First-principles data

At the r2SCAN + spin-orbit coupling level, RuAl2 (#70) (remark: The undoped crystal's own electrons and holes change the coefficient by 10 μV/K or more up to 10¹⁸ per cm³ at 300 K, up to 10¹⁹ at 600 K and up to 10¹⁹ at 900 K, and the second set's often at heavier doping and lower temperature too. Those values hang on the gap, and on giving electrons and holes the same relaxation time. HSE06 gives these bands a gap of 0.58 eV) shows a thermopower of the undoped material at 300 K assuming DOS-proportional scattering of 291 μV K⁻¹, a thermopower of the undoped material at 600 K assuming DOS-proportional scattering of 172 μV K⁻¹ and a thermopower of the undoped material at 900 K assuming DOS-proportional scattering of 131 μV K⁻¹.
According to r²SCAN, Cu2MnSn (#225) has a magnitude of the Mn spin magnetic moment with spin-orbit coupling of 3.97 Bohr magnetons and a spin contribution to the total magnetic moment with SOC of 4.11 μB per formula unit.
According to r²SCAN, iridium(IV) oxide (IrO2) (#205) has an ω_p of 3.13 eV, a root-mean-square Fermi velocity of 2.77 ×10⁵ m/s, a ρ_0 × λ of 14.7 ×10⁻¹⁶ Ω m² and a transport spin polarization P_t of -3 %.
At the r²SCAN level, Y3VB7 (Cmcm) shows a closest B–B contact distance of 1.76 Å, a shortest V–B distance of 2.28 Å and a shortest Y–B distance of 2.63 Å.
At the r2SCAN+rVV10 level, ZrP2Se6 (#146) shows a mean atoms-in-molecules (AIM) charge on Zr of 2.01 e, a mean atoms-in-molecules (AIM) charge on P of 0.43 e and a mean atoms-in-molecules (AIM) charge on Se of -0.48 e.
At the r2SCAN+rVV10 level, Mg2GaPN4 (#31) shows a mean atomic volume of 10.9 A^3/atom.
At the r²SCAN level, MgIr2Al2 (P4/mbm) shows a width of the hyperbolic frequency range of 0.00 eV and an average interband contribution to Im(ε) in the 800–2500 nm range of 29.
According to r²SCAN, Pb2TeO6 (#163) has a formation energy from the elements of -1.13 eV atom⁻¹.